Simulation summary

With r2SCAN meta-GGA, we obtain for CoIrSi2 (space group P21/m) a unit-cell volume (8 atoms) of 101.9 Å³.
Calculations on AlB3N3Sb (space group R3m) with MS-PBEl yield a unit cell volume (hexagonal axes) of 241.8 Å³ and a number of formula units Z of 3.
With r2SCAN meta-GGA, we obtain for AlH6KNa2 (space group R3) a cell volume V (hexagonal axes) of 403.8 Å³ and a number of formula units Z of 3.
Calculations on manganese(II) metaphosphate (space group Ibam) with r2SCAN+rVV10 yield a conventional cell volume (Z = 4) of 510.8 Å³.
With r2SCAN meta-GGA, we obtain for Gd2O5Rb3 (space group P2/m) a volume of the unit cell of 441.4 Å³ and a number of atoms in the cell of 20.
With RPBE, we obtain for orthorhombic zinc monoantimonide a unit cell volume (Z = 8) of 419.4 Å³.
Calculations on Al6HfLi (space group P4/mmm) with r2SCAN meta-GGA yield a unit cell volume of 131.0 Å³, a number of formula units Z of 1 and a volume per atom of 16.37 Å³.
With r2SCAN+rVV10, we obtain for CdFrNdSe3 (space group Cmcm) a unit cell volume of 796.6 Å³ and a number of formula units Z of 4.
With PET-OMat-S (machine-learned potential), we obtain for GaN3Sc2 (space group P-3m1) a conventional cell volume of 65.75 Å³, a number of atoms in the cell of 6 and a volume per atom of 10.96 Å³.
With r2SCAN meta-GGA, we obtain for Sr3Sc2O6 (space group I4/mmm) a unit cell volume of 330.2 Å³ and a number of formula units Z of 2.
With DFT-LDA, we obtain for Co2PtSi6 (space group Immm) a unit cell volume (Z = 2) of 241.0 Å³ and a volume per atom of 13.39 Å³.
Calculations on Ga4SSe2Te (space group Pm) with r2SCAN+D3(BJ) yield a cell volume V (8 atoms) of 204.4 Å³.
With r2SCAN+SOC, we obtain for MgSnZn (space group F-43m) a unit cell volume of 259.0 Å³ and a number of formula units Z of 4.
Calculations on Al5Ir4Ti (space group P4/mmm) with r2SCAN meta-GGA yield a unit cell volume of 139.8 Å³, a number of formula units Z of 1 and a volume per atom of 13.98 Å³.
Calculations on MnP-type nickel monosilicide with GFN1-xTB (tight binding) (remark: doubtful: it relaxed to a cell whose proportions differ from the given one's by over 8%) yield a unit cell volume (Z = 4) of 111.3 Å³.
With PET-MAD-S 1.6 (machine-learned potential), we obtain for AgCu2GaS4 (space group Pmn21) a unit cell volume (Z = 2) of 309.3 Å³.
With rev-vdW-DF2, we obtain for HgZnS2 (space group P3m1) a unit cell volume of 92.51 Å³ and a number of atoms in the cell of 4.
With HSEsol, we obtain for Ba2Ge5S12 (space group P1) a cell volume V (Z = 1) of 453.5 Å³.
With r2SCAN meta-GGA, we obtain for AuTl (space group P4/nmm) a volume of the conventional unit cell of 102.6 Å³, a number of atoms in the cell of 4 and a volume per atom of 25.64 Å³.
Calculations on SnGe (space group C2/m) with GGA-PBEsol yield a conventional cell volume (16 atoms) of 455.7 Å³.
With SevenNet-0 (machine-learned potential), we obtain for InO6Sc3 (space group R3) a volume of the unit cell (hexagonal axes) of 368.9 Å³ and a number of atoms in the cell of 30.
Calculations on tetragonal caesium perrhenate (space group I41/amd) with GGA-PBEsol yield a conventional cell volume of 511.3 Å³ and a number of atoms in the cell of 24.
Calculations on SmAgGa3 (space group I-4m2) with GGA-PBE yield a volume of the conventional unit cell (10 atoms) of 207.2 Å³ and a volume per atom of 20.72 Å³.
Calculations on rhombohedral neodymium aluminum oxide with GGA-PBE yield a unit cell volume (hexagonal axes, 30 atoms) of 323.4 Å³.